Calculated properties

DFT-r2SCAN predicts that RbLiH2Br2Cl2 in C2 (+2.4% uniaxial strain along [010], other dimensions held) has a calculated smallest direct gap of 5.200 eV.

r2SCAN+D3(BJ)+SOC predicts that Rb2MgThSe4 in P2/m has a calculated smallest direct gap of 2.219 eV.